winstanleyite (TiTe<sub>3</sub>O<sub>8</sub>) was studied in r²SCAN, where its electric field gradient V<sub>zz</sub> at Ti equals -0.82 ×10²¹ V/m², its asymmetry parameter of the electric field gradient at Ti equals 0.00, its Ti NQCC (absolute value) equals 4.90 MHz, its highest nuclear quadrupole resonance frequency of titanium equals 1.05 MHz, its electric field gradient V<sub>zz</sub> at Te equals -49.9 ×10²¹ V/m² and its asymmetry parameter of the electric field gradient at Te equals 0.48.